First-principles data

C15 HfV2 (space group Fd-3m) by rVV10 → total magnetic moment per formula unit 0.00 μB
GaTi15O32 (space group P-4m2, no. 115) by r2SCANh → total magnetic moment per formula unit 1.00 μB